DFT results

Q: What does DFT (r2SCAN) give for SrHf(BO₃)₂ (No. 148)?
A: The nearest-neighbour B–O distance is 1.37 Å, the nearest-neighbour Hf–O distance is 2.08 Å and the nearest-neighbour Sr–O distance is 2.57 Å.

Task: estimate the DFT (r2SCAN) result for YPdAl (No. 57).
Answer: nearest-neighbour Pd–Al distance 2.66 Å and nearest-neighbour Y–Pd distance 2.92 Å

Q: What does DFT (r2SCAN) give for Li2PtF6 (P42/mnm)?
A: The nearest-neighbour Pt–F distance is 1.94 Å and the nearest-neighbour Li–F distance is 1.99 Å.

Task: estimate the DFT (r2SCAN) result for La₄Ni₂Al₅ (No. 10).
Answer: minimum Al–Al interatomic distance 2.69 Å, nearest-neighbour Ni–Al distance 2.71 Å and nearest-neighbour La–Ni distance 2.91 Å